Calculations on Ti3NiC (Cmcm, No. 63) with r2SCAN yield a 3d orbital population per Ti atom (occupied states) of 2.8, a DOS-weighted average of E − EF over occupied Ti 3d states of -1.87 eV, a 3d orbital population per Ni atom (occupied states) of 8.8, a DOS-weighted average of E − EF over occupied Ni 3d states of -2.40 eV, a 2p orbital population per C atom (occupied states) of 3.4 and a DOS-weighted average of E − EF over occupied C 2p states of -3.29 eV.
With r2SCAN, we obtain for the (101) surface of Ca3IrZn2 (Pnma, No. 62) a work function Φ of 2.65 eV.
Calculations on ScRh3Al2 (P4/mmm, No. 123) with r2SCAN yield a real part of the dielectric function at 633 nm of 0.66 and an absorptive part ε2 of the complex permittivity for 633 nm light of 15.
With HSE06, we obtain for K2NpTe3 (C2/m, No. 12) a theoretical bandgap energy of 1.75 eV.
With r2SCAN, we obtain for a neutral O interstitial in TiNb2Al9 (Fmmm) (36-atom cell) a maximum change in position of a host atom of 0.232 Å.
Calculations on HfO2 (C2/m) with r2SCAN yield an energy above the convex hull of 82 meV atom⁻¹, a cohesive energy Ec of 7.73 eV atom⁻¹, a mass density of 8.04 g/cm3 and a DFT+SOC formation energy of -3.716 eV atom⁻¹. Measurements on HfO2 (phase not stated) find a cohesive energy of 7.98 eV per atom (atomization enthalpy at 298 K, from measured heats, thermochemical cycle), a density of 10.2 g/cm³ and a formation enthalpy of -271.1 kcal/mol (298 K).
With r2SCAN+rVV10, we obtain for CsNaAgI3 (P21/m, No. 11) an atomic volume of 39.7 Å³/atom.
With r2SCAN, we obtain for a neutral O monovacancy (V_O) in cubic In2Ge2O7 (48f position, fractional coordinates 0.42, 0.12, 0.12, oxygen-rich environment) a ΔEf of 4.58 eV.
With HSE06, we obtain for Pt6InSb (P4/mmm, No. 123) a theoretical energy gap including spin-orbit interaction of 0.00 eV.
Calculations on BaPt4P6 (C2/c, No. 15) with r2SCAN yield a 5p orbital population per Ba atom (occupied states) of 5.9, a barium 5p band centre (filled states only, valence band top at zero) of -13.00 eV, a 5d orbital population per Pt atom (occupied states) of 8.8, a platinum 5d band centre (filled states only, valence band top at zero) of -3.73 eV, a 3p orbital population per P atom (occupied states) of 3.6 and a phosphorus 3p band centre (filled states only, valence band top at zero) of -3.97 eV.
Calculations on VSbO4 (I41md, No. 109) with r2SCAN yield an E_f of -2.08 eV atom⁻¹.
With MACE-MPA-0 (machine-learned potential), we obtain for In3Ga3P4As2 (C222, No. 21) (SL with (m, n) = (2, 2)) an atomic volume of 24.6 Å³/atom.
Calculations on A15 V3Pt (Pm-3n) (+2.4% biaxial strain in the (001) plane) with PBEsol yield a softest optical mode frequency at q = 0 (negative if unstable) of 82.38 cm-1.
Calculations on MgV2Cl6 (C2/m, No. 12) with r2SCAN+D3(BJ) (remark: not the ground state) yield an E_f of -1.89 eV atom⁻¹.
With r2SCAN, we obtain for CaSi2Al2 (P4/nmm, No. 129) (same cell size and shape as CaGa2Al2) a density of states within about 0.2 eV of the Fermi energy of 0.492 states/eV per atom.
Calculations on MgZnSbN3 (Cm, No. 8) (SL with (m, n) = (2, 2)) with PBEsol yield an atomic volume of 13.2 Å³/atom.
With r2SCAN+U, we obtain for Co5Mn3O16 (Cm, No. 8) an energy above the convex hull of 150 meV atom⁻¹ and a mass density of 5.15 g/cm3.
With PET-OMAD-S (machine-learned potential), we obtain for KAlSe2 (I4/mcm) a K0 of 26 GPa.
With SevenNet-0+D3(BJ) (machine-learned potential), we obtain for MoOBr4 (P1, No. 1) (remark: doubtful) a highest Gamma-point phonon wavenumber of the calculated cell of 759.2 cm-1.
Calculations on Cd3(BO3)2 (Pnnm) with r2SCAN yield a maximum polar-mode LO frequency ωLO of 1353 cm-1.
Calculations on SrMnOSe (P21/m) with r2SCAN yield a critical temperature for antiferromagnetic order of 85 K, a mean-field estimate of the ordering temperature of 711 K, a TCW of -1050 K, a magnon band width of 56 meV, a maximum magnon velocity v_max of 14 km/s and a lowest spin-wave speed c_min of 6.1 km/s.
Calculations on Ca3SF3 (R-3, No. 148) with r2SCAN shifted to the HSE06 gap yield a static index of refraction (electronic only) of 2.03, an optical dielectric constant of 4.12, a refractive index n (λ = 589 nm) of 2.70, a birefringence in the long-wavelength limit of 0.048, a birefringence (λ = 589 nm) of 0.550 and a threshold energy for direct absorption of 1 per micrometer of 2.18 eV.
Calculations on Y3Au2Ga9 (Immm, No. 71) with r2SCAN yield a 4p orbital population per Ga atom (occupied states) of 2.2 and a DOS-weighted average of E − EF over occupied Ga 4p states of -3.86 eV.
With r2SCAN+rVV10 with HSE06 band edges, we obtain for antisite Zn on the Hg sublattice (Zn_Hg) in Hg2ZnTe3 (Cc, No. 9) (Wyckoff position 4a at (0.0, 0.26, 0.5), chemical potentials most favourable to the defect) a ΔHf (EF = E_VBM + Eg/2) of 0.07 eV.